MACE-MPA-0 (machine-learned potential) gives Mg2CdZnS4 (space group P3m1) a unit cell volume (16 atoms) of 371.5 Å³ and a volume per atom of 23.22 Å³.